[r2SCAN] C15 NpFe2 in No. 227: EFG tensor eigenvalue Vzz for Np = 0.00 ×10²¹ V/m², EFG tensor eigenvalue Vzz for Fe = -6.55 ×10²¹ V/m², EFG asymmetry parameter η at the Fe site = 0.00
[r2SCAN] monoclinic MoBr3Cl in No. 12: average on-site plus induced spin moment μs per Mo = 2 Bohr magnetons
[r²SCAN+rVV10] amorphous Hf0.57La0.43OxNy (N/(N+O) = 0.32) (remark: a learned potential made the glass): mass per unit volume = 8.065 g/cm3, Young modulus = 110.069 GPa, mean cation coordination number = 6.043, average bond length d_avg = 2.298 Å, formation energy relative to the pure elements = -3.044 eV atom⁻¹
[r2SCAN] orthorhombic ordered Zr0.1875Ti0.8125 in No. 38: lightness in the CIE L*a*b* color space = 83, a* value = 1, b* coordinate in CIELAB colour space = 3, colour coordinate C* (CIELAB) = 3
[r²SCAN+U and HSE06] monoclinic Sr4FeMoO8 in No. 12: static relative permittivity = 26.5
[LDA] PtIn2 in Fm-3m, Ta substituting for Pt, 1 in 8 (remark: doubtful: it includes the strain energy of another functional's geometry): substitution energy E_sub = 3.97 eV
[r2SCAN] rhombohedral Ca2Zn3O5 in No. 166: crystal density = 5.260 g/cm3, average distance from each atom to its closest neighbor = 2.216 Å, unit cell dimension a = 3.198 Å, c-axis length = 38.10 Å, mean bond length between the Ca site and its 6 nearest neighbours = 2.322 Å
[r²SCAN+rVV10 with HSE06 band edges] AlGaN2(100) [wurtzite (11-20)]/LaTaO4(001) junction: VBO (AlGaN2 − LaTaO4) = 1.86 eV, CBO (AlGaN2 − LaTaO4) = 1.25 eV
[HSE06] (110) half-Heusler HfIrSb surface in No. 216, HfIrSb termination above HfIrSb, from the bulk band edges: surface electron affinity (EA) = 2.78 eV
[r²SCAN+rVV10] orthorhombic SrCr2Te4 in No. 74: heat of formation = -0.80 eV atom⁻¹
[r²SCAN+DMFT at 600 K with a fixed double counting] orthorhombic HfFe6Ga6 in No. 71: T_vis of a 10 nm metal film from DMFT = 22 %, energy gap of the paramagnetic phase in the DMFT optical-response calculation = 0.0 eV, DMFT optical conductivity integrated up to 0.5 eV, normalized to the band-structure value = 68 %, α_DMFT(λ = 5000 nm) = 26.0 per μm, DMFT-calculated reflectivity R at λ = 5000 nm = 81 %, share of incident solar energy absorbed by a flat surface in DMFT = 42.8 %
[r²SCAN+rVV10] amorphous As32Ge34Te34 (remark: a learned potential made the glass): isochoric specific heat capacity from harmonic phonons at 100 K = 0.196 kJ/(kg K), isochoric specific heat capacity from harmonic phonons at 150 K = 0.230 kJ/(kg K), isochoric specific heat capacity from harmonic phonons at 200 K = 0.246 kJ/(kg K), isochoric specific heat capacity from harmonic phonons at 250 K = 0.255 kJ/(kg K), isochoric specific heat capacity from harmonic phonons at 300 K = 0.259 kJ/(kg K), isochoric specific heat capacity from harmonic phonons at 400 K = 0.264 kJ/(kg K)
[r2SCAN] tetragonal Ra2Cu3O4Br2 in No. 139: oxygen site moment = 0.07 Bohr magnetons
[r²SCAN+U+rVV10] tetragonal PbTiO2 in No. 119 (remark: the magnetic order is undecided): magnetic moment = 0.09 μB/atom
[r2SCAN] cubic CuAl in No. 198: free-carrier plasma frequency = 4.54 eV, Fermi velocity vF (rms) = 6.86 ×10⁵ m/s, ρ0λ product = 17.9 ×10⁻¹⁶ Ω m²
[r²SCAN+rVV10] trigonal KCdSbBr6 in No. 149: convex hull distance ΔE_hull = 33 meV per atom, E_coh per atom = 2.62 eV atom⁻¹, crystal density = 4.04 g/cm3, DFT+SOC formation energy = -1.063 eV atom⁻¹
[r2SCAN] monoclinic Rb3ThF7 in No. 8: minimum Th–F interatomic distance = 2.29 Å, minimum Rb–F interatomic distance = 2.75 Å
[HSE06] beta-beryllium oxide, F_O: (1+/1−) CTL above the VBM = 7.31 eV, (1+/1−) CTL below the CBM = 1.83 eV
[r2SCAN] monoclinic Zr2WN4 in No. 11: magnetic moment = 0.00 μB/atom
[r2SCAN] Ba8ZrTi7O24 in I4mm, neutral Zr vacancy, Zr-rich: change in net magnetisation = 0.0 Bohr magnetons
[r²SCAN+rVV10] C9H14N4O3 in Pc: Bader partial charge averaged over C sites = 0.60 e, Bader partial charge averaged over H sites = 0.06 e, Bader partial charge averaged over O sites = -1.15 e, Bader partial charge averaged over N sites = -0.71 e
[mBJ] ZnS in Cmcm: direction-averaged hole mass mh (harmonic mean) = 0.506 m₀; vs measured: ZnS (phase not stated): hole mass = 0.58 m_e (300 K, zincblende and wurtzite not distinguished)
[r2SCAN] tetragonal CuAuSb in No. 129: modulus of rigidity = 23.6 GPa, Young modulus = 65.7 GPa, Poisson's ratio σ = 0.39, crystal density = 11.3 g/cm3, bulk modulus (K) = 102 GPa, elastic anisotropy index Aᵁ = 0.16
[HSE06+D3] tetragonal ordered BeTe0.5Se0.5 in No. 122: heat of formation = -0.67 eV atom⁻¹
[PBEsol with spin–orbit coupling] InSb2Te4 in R-3m: electrical resistivity along the a axis at 300 K = 80 micro-ohm cm, resistivity parallel to c at 300 K = 60 micro-ohm cm
[r2SCAN] shirokshinite (K0.5Na0.5MgSi2O5F): EFG tensor eigenvalue Vzz for K = 0.89 ×10²¹ V/m², EFG asymmetry parameter η at the K site = 0.60, absolute value of the nuclear quadrupole coupling constant of potassium = 1.29 MHz, highest K NQR frequency = 0.684 MHz, EFG tensor eigenvalue Vzz for Na = 0.62 ×10²¹ V/m², EFG asymmetry parameter η at the Na site = 0.07
[r2SCAN] BaYSn3 in Cmcm: V/N = 32.7 Å³ per atom
[r2SCAN] Ca3Ge2N2 in P21/m: 4s orbital population per Ge atom (occupied states) = 1.5, occupied Ge 4s band centre relative to EF = -8.14 eV, 4p orbital population per Ge atom (occupied states) = 2.8, occupied Ge 4p band centre relative to EF = -2.70 eV, 2p orbital population per N atom (occupied states) = 4.6, occupied N 2p band centre relative to EF = -2.78 eV
[r²SCAN with spin–orbit coupling] cubic HoPtSb in No. 216 (remark: The undoped crystal's own electrons and holes change the coefficient by 10 μV/K or more up to 10¹⁹ per cm³ at 600 K and up to 10¹⁹ at 900 K, and the second set's often at heavier doping and lower temperature too. Those values hang on the gap, and on giving electrons and holes the same relaxation time. In the DFT code and without spin-orbit coupling, HSE06 gives these bands a gap of 0.74 eV): σ/τ at zero doping and T = 300 K = 0.033 ×10¹⁸ per Ω m s, σ/τ at zero doping and T = 600 K = 0.30 ×10¹⁸ per Ω m s, σ/τ at zero doping and T = 900 K = 1.1 ×10¹⁸ per Ω m s
[HSE06] amorphous ZrSiO4, W on Zr's site, mean over sites (remark: this method failed its lab check; a learned potential made the glass): effective on-site correlation energy U at charge +1 = 0.96 eV, effective on-site correlation energy U at charge 0 = 0.91 eV
[SevenNet-0 (machine-learned potential)] tetragonal ordered TiCoNiGa0.5Al0.5 in No. 115: heat of formation = -0.61 eV atom⁻¹
[GW (G0W0 from r²SCAN)] rhombohedral LiCa3SbO6 in No. 167: theoretical band gap = 6.33 eV